When Na₂InSbCl₆ in #146 is calculated with r2SCAN+rVV10, the magnitude of e²qQ/h at the Sb site is 51.1 MHz and the frequency of the uppermost Sb NQR line is 15.3 MHz.
We ran r2SCAN on Rb₃MnH₈ in #186 and found that its magnitude of e²qQ/h at the Mn site is 22.9 MHz and its frequency of the uppermost Mn NQR line is 6.87 MHz.